Ca-Ag-In compound Ca2Ag4In3 (#164) | DFT-r2SCAN | energy above the hull (EAH) 72 meV per atom | atomization energy per atom 2.82 eV atom⁻¹ | density of states at the Fermi level 0.36 per eV per atom | unrenormalised electronic heat capacity coefficient 7.74 mJ/(mol K²) | theoretical density 7.16 g/cc
NiV2S4 (Fd-3m) | DFT-r2SCAN | energy above the hull (EAH) 35 meV per atom | atomization energy per atom 4.68 eV atom⁻¹ | density of states at the Fermi level 0.80 per eV per atom | unrenormalised electronic heat capacity coefficient 13.23 mJ/(mol K²) | theoretical density 4.11 g/cc
CoMnSeO6 (#15) | r2SCAN+U | phonon entropy at 50 K 3.6 J/(mol K) | phonon entropy at 100 K 19.8 J/(mol K) | phonon entropy at 200 K 70.2 J/(mol K) | phonon entropy at 298 K 123.3 J/(mol K) | phonon entropy at 600 K 251.1 J/(mol K) | phonon entropy at 1000 K 358.2 J/(mol K)
BaCo2Si (P63/mmc), -1.2% biaxial strain in the (0001) plane | PBEsol+DMFT | linear specific heat coefficient γ 16.680 mJ/(mol K²)